r2SCAN+rVV10 gives cubic potassium chloride (110)/trigonal germanium dioxide (10-11) a shortest interfacial contact distance of 2.20 Å.
HSE06 gives P vacancy in BeSnP2 (space group I-42d) an ε(+/0) − E_v of 0.75 eV, an E_c − ε(+/0) of 0.89 eV, an ε(0/−) − E_v of 1.19 eV and an E_c − ε(0/−) of 0.45 eV.
r2SCAN+rVV10 gives CaSnF6 (space group R-3) a cell volume per atom of 15 Å³/atom.
r2SCAN+U gives Ni2CrOsO6 (space group #148) a computed band gap of 0.8 eV.
r2SCAN gives Ta3Ga2C (space group P4132) a mean net atomic charge of Ta from Bader analysis of 0.98 e, a mean net atomic charge of Ga from Bader analysis of -0.49 e and a mean net atomic charge of C from Bader analysis of -1.96 e.
r2SCAN predicts that Pd3GeSe (space group #26) has a nearest-neighbour Pd–Ge distance of 2.42 Å and a nearest-neighbour Pd–Se distance of 2.51 Å.
PET-OMAD-S (machine-learned potential) gives NbMo2Rh (space group Ama2) a bulk modulus K of 233 GPa.
DD-RSH-CAM predicts that Sn-site Sb in inverse spinel zinc orthostannate (space group #74) has an ε(+/0) − E_v of 4.28 eV and an E_c − ε(+/0) of 0.03 eV.
r2SCAN+rVV10 predicts that C15H13FO2 (space group P-1) has an occupation n_2p per F atom of 5.3 and a F 2p-band center vs. VBM (occupied states) of -4.91 eV.
PBEsol gives Pd3In (space group #221) a wavenumber of the lowest-lying optical phonon at the Brillouin zone centre (negative if imaginary) of 125.2 cm-1, a dimensionless electron–phonon coupling λ_el-ph of 0.251 and an electron mean free path at room temperature of 11.48 nm.
r2SCAN+D4 predicts that ordered Sr0.5Ca0.5SO4 (space group #148) has a static k value of 9.
r2SCAN+D3(BJ) gives ordered Ba0.5Ca0.5AgP (space group #164) (remark: doubtful: it includes the strain energy of another functional's geometry) an E_f of -0.9 eV atom⁻¹.
r2SCAN+U gives Zn2V3O8 (space group #12) a vibrational free energy at 50 K of 69 meV per atom, a vibrational free energy at 100 K of 68 meV per atom, a vibrational free energy at 200 K of 60 meV per atom, a vibrational free energy at 298 K of 44 meV per atom, a vibrational free energy at 600 K of -38 meV per atom and a vibrational free energy at 1000 K of -201 meV per atom.
r2SCAN predicts that Al4SiC4 (space group #62) (remark: no self-trapped carrier was found) has a STH binding energy of 0.00 eV.
r2SCAN predicts that MgZr2 (space group R-3m) has a width of the hyperbolic frequency range of 0.14 eV and an interband ε_2 averaged over 800–2500 nm of 42.
r2SCAN gives Ba2Mg4AlGe3 (space group #115) an ε_2 at 0.5 eV excluding the intraband (Drude) term of 14, an ε_2 at 0.75 eV excluding the intraband (Drude) term of 9.2, an ε_2 at 1 eV excluding the intraband (Drude) term of 12, an ε_2 at 1.25 eV excluding the intraband (Drude) term of 13, an ε_2 at 1.5 eV excluding the intraband (Drude) term of 10 and an ε_2 at 2 eV excluding the intraband (Drude) term of 12.
SG4 gives the (100) surface of Mg6AgAl (space group I4/mmm) (8.9 Å film) a WF of 3.7 eV.
r2SCAN with spin–orbit coupling predicts that Ni7RhPt2 (space group #2) has a magnetocrystalline anisotropy coefficient of 3.12 MJ/m³, a MCA energy of 0.29 meV per magnetic atom, a magnetocrystalline anisotropy field μ₀H_A of 12 T, a magnetic hardness parameter κ of 3.07, a theoretical limit of the magnetic energy product (BH)_max of 83 kJ/m³ and a spin-only magnetisation of 0.65 T.
r2SCAN gives Sr2InF7 (space group #14) a single-crystal elastic constant C46 of 1.8 GPa.
HSE06 gives Sr2O(CN2) (space group #166) a computed band gap of 4.9 eV.
r2SCAN gives the (011) facet of NbFeGe (space group #38) (terminated by half a layer of Fe over Ge) a WF of 4.3 eV.
PBEsol predicts that Be4HgTe5 (space group I-4m2) has an average electron effective mass of 0.61 mₑ.
r2SCAN+rVV10 predicts that AgCu2AsTe4 (space group I-42m) has an EFG tensor eigenvalue V_zz for Ag of 2.26 ×10²¹ V/m², an EFG asymmetry parameter η at the Ag site of 0.00, an EFG tensor eigenvalue V_zz for Cu of -0.83 ×10²¹ V/m², an EFG asymmetry parameter η at the Cu site of 0.00, a magnitude of C_Q(Cu) of 4.39 MHz and a frequency of the uppermost Cu NQR line of 2.20 MHz.
r2SCAN gives La2Ga2Al5 (space group #123) an electronic DOS at the Fermi energy of 0.27 per eV per atom.